Computed values

formula, space group, functional, highest mode slope [cm-1/GPa], highest mode Gruneisen parameter, least Gruneisen parameter of modes from 50 cm-1, bulk modulus [GPa]
MgCdTe2, R3m, r2SCAN+rVV10, 8.8, 1.40, 0.7, 41